tetragonal NiPtB2 (I-4m2, no. 119), 4.5 GPa; PBEsol+DMFT; Sommerfeld coefficient: 1.460 mJ/(mol K²)
TiTaMo (Cmcm); r2SCAN meta-GGA; distance to the convex hull: 28 meV atom⁻¹; E_coh: 6.19 eV/atom; DOS(E_F): 0.99 per eV per atom; γ_band: 7.02 mJ/(mol K²); mass density: 10.75 g/cc; DFT+SOC formation energy: -0.109 eV/atom
orthorhombic Ac2Al2Ge (Cmcm, no. 63); r2SCAN meta-GGA; distance to the convex hull: 17 meV atom⁻¹; E_coh: 4.25 eV/atom; DOS(E_F): 0.45 per eV per atom; γ_band: 5.25 mJ/(mol K²); mass density: 6.78 g/cc; DFT+SOC formation energy: -0.633 eV/atom
TiAl3-type VPd3, -2% (001) biaxial strain; PBEsol+DMFT; Sommerfeld coefficient: 15.032 mJ/(mol K²)